Computed values

Ba3InP (C2/m) / r2SCAN+rVV10 / ΔH_f -0.82 eV atom⁻¹
C₁₆H₁₄MnN₃O₄ (#2) / r2SCAN + SOC / valence-band spin splitting 0.00 meV / spin-splitting parameter α of the valence band 0.00 eV Å / conduction-band spin splitting Δ_c 0.00 meV / spin-splitting parameter α of the conduction band 0.00 eV Å
MgAlF₅ (#15) / HSE06 / theoretical bandgap 9.51 eV
CaCe₂I₆ (#12) / r2SCAN+rVV10 / ΔH_f -1.64 eV atom⁻¹
TiFe₄Zn (#216), (110) biaxial strain, ε = -0.8% / PBEsol+DMFT / theoretical bandgap 0.00 eV
Ba₂AuSi₂ (#12) / r2SCAN / mean Bader basin volume V_Bader of Ba 28.7 Å³ / mean Bader basin volume V_Bader of Au 30.3 Å³ / mean Bader basin volume V_Bader of Si 28.4 Å³
VPtAl₂ (#123) / r2SCAN / average interband dielectric loss factor ε″ over the 800–2500 nm band 27
Ba₂MgBi₂ (#36), Mg-site vanadium, in the growth environment that most promotes this defect / r2SCAN+rVV10 with HSE06 band edges / formation energy (charge +3, Fermi level at VBM) 1.70 eV / formation energy (charge +2, Fermi level at VBM) 1.08 eV / formation energy (charge +1, Fermi level at VBM) 0.86 eV / formation energy (charge 0, Fermi level at VBM) 1.05 eV / formation energy (charge -1, Fermi level at VBM) 1.99 eV / formation energy (charge -2, Fermi level at VBM) 3.42 eV
CdSe₀.₀₆₂₅S₀.₉₃₇₅/Al₀.₇₅In₀.₂₅As (substrate: MgS₀.₈₁₂₅Te₀.₁₈₇₅(110)) / HSE06 + SOC (remark: this method failed a lab check: barrier for electrons) / E_c(Al0.75In0.25As) - E_c(CdSe0.0625S0.9375) 1.019 eV
VWIr₂ (#65) / r2SCAN / unscreened Drude plasma energy 6.92 eV / smallest principal Drude plasma energy ħω_p 6.50 eV / absorptance averaged over the solar spectrum in the opaque limit 37 % / T_vis of a 10 nm film 12 % / width of the hyperbolic frequency range 0.00 eV / average interband dielectric loss factor ε″ over the 800–2500 nm band 22
TiCoAl₂ (#123) / r2SCAN / net magnetic moment μ 0.00 Bohr magnetons per atom
MoCr₂Si₆ (#21) / r2SCAN (remark: without LO-TO splitting) / highest optical phonon frequency at Γ 481 cm-1